| Crystal | Space group | System | Theory | Result |
|---|---|---|---|---|
| TaCe2S6 | #14 | - | r²SCAN | Ce 5d partial density of states at the Fermi level per eV per Ce atom 0.030; Ce 4f partial density of states at the Fermi level per eV per Ce atom 2.88; Ta 5d partial density of states at the Fermi level per eV per Ta atom 0.11; S 3p partial density of states at the Fermi level per eV per S atom 0.079 |
| MgCaSi2O6 | #15 | (010) slab, Mg-terminated, with 2 O beneath, from the bulk band edges | HSE | E_vac − E_VBM 8.66 eV |